Calculated properties

| crystal | symmetry | method | result |
|---|---|---|---|
| fcc Cu | - | DFT (PBEsol) | unit-cell volume 45.44 Å³; number of atoms in the cell 4 |
| MnPdTe2 | No. 160 | rVV10 | unit-cell volume (hexagonal axes, 12 atoms) 315.0 Å³ |
| rocksalt MgO | - | r2SCAN+D3(BJ) | unit-cell volume (8 atoms) 73.63 Å³ |
| CsCr2F6 | No. 5 | r2SCAN+U | unit-cell volume (36 atoms) 658.1 Å³ |
| Pd14AgGe | No. 38 | DFT (r2SCAN) | unit-cell volume (32 atoms) 481.6 Å³ |
| Mg2SiO4 | No. 227 | PET-OMat-S (machine-learned potential) | unit-cell volume 541.7 Å³; number of atoms in the cell 56; volume per atom 9.672 Å³ |
| Nb2Te5 | No. 10 | r2SCAN+rVV10 | unit-cell volume (Z = 8) 1592 Å³ |
| ScNiAl2 | No. 63 | hybrid DFT (HSE06) | unit-cell volume (Z = 4) 252.5 Å³ |